First-principles data

Boltzmann equation in r2SCAN+U, with Mn's mass set to 72.6 run on NiMnCr2O6 in R3, temperature: 300, mass of: Mn, mass: 72.6 finished: mean relative phonon linewidth at 300 K (BTE, r2SCAN+U, one element's mass changed) = 0.63 %, fraction of κL due to wave-like tunneling at 300 K from the r2SCAN+U Boltzmann transport equation with one element's atomic mass altered = 0.65 %, proportion of heat-carrying phonon scattering caused by 4-phonon interactions at 300 K (Peierls-Boltzmann equation, r2SCAN with a Hubbard U correction, one element assigned a different mass) = 1.9 %, mean free path above which phonons carry half of the heat at 300 K (Boltzmann transport equation, r²SCAN+U, altered mass for one element) = 93.9 nm